DFT results

At the DFT-r2SCAN level, rocksalt lutetium monoselenide in Fm-3m, no. 225 shows a net transport spin polarization along the majority-spin direction of 0.00 %, a ħω_p (minimum over directions) of 6.89 eV, a highest Drude plasma frequency along any direction of 6.89 eV, a ρλ figure of merit of 10.1 10⁻¹⁶ Ω m², a (ρλ)_min (best transport axis) of 10.1 10⁻¹⁶ Ω m² and a highest ρλ among the transport axes of 10.1 10⁻¹⁶ Ω m².